Simulation summary

| Compound | Space group | System | Theory | Result | observed |
|---|---|---|---|---|---|
| CrO | P42/mmc | - | r2SCAN+U | calculated density 4.80 g/cm³ | - |
| Sm4N2Se3 | C2/m, no. 12 | - | r2SCAN | calculated density 6.51 g/cm³; energy relative to competing phases -31 meV atom⁻¹ | - |
| Li2AlSi | F-43m, no. 216 | - | r2SCAN | calculated density 1.92 g/cm³; energy relative to competing phases 212 meV atom⁻¹; crystal binding energy relative to isolated atoms 2.90 eV atom⁻¹; total density of states (TDOS) at EF 0.57 per eV per atom | - |
| RbAsTe2 | R-3m, no. 166 | - | r2SCAN | calculated density 5.07 g/cm³; energy relative to competing phases 108 meV atom⁻¹; crystal binding energy relative to isolated atoms 2.49 eV atom⁻¹ | - |
| Sc2Ir3Ge | P6_3/mmc, no. 194 | - | r2SCAN | calculated density 12.52 g/cm³; crystal binding energy relative to isolated atoms 6.46 eV atom⁻¹; total density of states (TDOS) at EF 0.515 per eV per atom | - |
| TaV2 Laves phase | Fd-3m, no. 227 | - | PBE | calculated density 10.36 g/cm³; energy relative to competing phases 13 meV atom⁻¹; crystal binding energy relative to isolated atoms 6.41 eV atom⁻¹; total density of states (TDOS) at EF 1.80 per eV per atom | - |
| Na4In2H | Cmmm | - | r2SCAN+rVV10 | calculated density 3.27 g/cm³; energy relative to competing phases 44 meV atom⁻¹; crystal binding energy relative to isolated atoms 1.92 eV atom⁻¹; total density of states (TDOS) at EF 0.22 per eV per atom | - |
| V2Re2RuSi | Cmmm, no. 65 | - | r2SCAN | calculated density 12.53 g/cm³; energy relative to competing phases 21 meV atom⁻¹; crystal binding energy relative to isolated atoms 6.39 eV atom⁻¹; total density of states (TDOS) at EF 0.24 per eV per atom | - |
| Fr2TeI4Br2 | I4/mmm | - | r2SCAN+rVV10 | calculated density 5.39 g/cm³; energy relative to competing phases 8 meV atom⁻¹ | - |
| CuAlBr4 | P-42c | - | r2SCAN | calculated density 3.87 g/cm³; energy relative to competing phases -33 meV atom⁻¹; crystal binding energy relative to isolated atoms 3.12 eV atom⁻¹ | - |
| LiSnP | R-3m | - | r2SCAN+rVV10 | calculated density 4.25 g/cm³; crystal binding energy relative to isolated atoms 3.28 eV atom⁻¹; total density of states (TDOS) at EF 0.06 per eV per atom | - |
| Li8Ca3MgF16 | Pmm2, no. 25 | - | r2SCAN | calculated density 2.91 g/cm³; energy relative to competing phases 28 meV atom⁻¹; crystal binding energy relative to isolated atoms 4.80 eV atom⁻¹ | - |
| Mn2FeIr5 | P4/mmm, no. 123 | - | r2SCAN | calculated density 17.08 g/cm³; energy relative to competing phases 50 meV atom⁻¹; crystal binding energy relative to isolated atoms 6.09 eV atom⁻¹; total density of states (TDOS) at EF 0.78 per eV per atom | - |
| LiAlS2 | I-42d, no. 122 | - | PBE | calculated density 2.02 g/cm³; energy relative to competing phases 2 meV atom⁻¹; crystal binding energy relative to isolated atoms 4.08 eV atom⁻¹ | - |
| Ba2MnSbO6 | I4/mmm | - | r2SCAN | calculated density 6.76 g/cm³; crystal binding energy relative to isolated atoms 5.14 eV atom⁻¹ | - |
| Ba3MnTc2O9 | R-3m, no. 166 | - | r2SCAN+U | calculated density 6.44 g/cm³; energy relative to competing phases 3 meV atom⁻¹ | - |
| CaPtSi | P2_1/c, no. 14 | - | r2SCAN | calculated density 7.33 g/cm³; energy relative to competing phases 23 meV atom⁻¹; crystal binding energy relative to isolated atoms 5.19 eV atom⁻¹; total density of states (TDOS) at EF 0.21 per eV per atom | - |
| K2MgCl4 | I4/mmm, no. 139 | - | r2SCAN | calculated density 2.13 g/cm³; crystal binding energy relative to isolated atoms 3.45 eV atom⁻¹ | - |
| cubic Laves phase LuCo2 | Fd-3m | - | r2SCAN | calculated density 11.09 g/cm³; energy relative to competing phases -26 meV atom⁻¹; crystal binding energy relative to isolated atoms 4.79 eV atom⁻¹; total density of states (TDOS) at EF 1.10 per eV per atom | - |
| La2MgO4 | P4_2/ncm, no. 138 | - | r2SCAN | calculated density 6.30 g/cm³; energy relative to competing phases 33 meV atom⁻¹; crystal binding energy relative to isolated atoms 6.44 eV atom⁻¹ | - |
| Cs9Mo6Re5O40 | P1, no. 1 | without spin polarization | r2SCAN | calculated density 4.44 g/cm³ | - |
| HgS | P6_3/mmc, no. 194 | - | PBE | calculated density 8.80 g/cm³; energy relative to competing phases 302 meV atom⁻¹; crystal binding energy relative to isolated atoms 1.47 eV atom⁻¹; total density of states (TDOS) at EF 0.41 per eV per atom | HgS (cinnabar, P3121): density = 8.12 g/cm³ (293 K); HgS (phase not stated): cohesive energy = 398.3 kJ/mol (298 K) |
| HfBeSi | P6_3/mmc, no. 194 | - | r2SCAN | calculated density 8.52 g/cm³; energy relative to competing phases -89 meV atom⁻¹; crystal binding energy relative to isolated atoms 5.63 eV atom⁻¹; total density of states (TDOS) at EF 0.12 per eV per atom | - |
| Mg3Mn4O8 | R-3m, no. 166 | - | r2SCAN+U | calculated density 4.41 g/cm³; energy relative to competing phases 41 meV atom⁻¹ | - |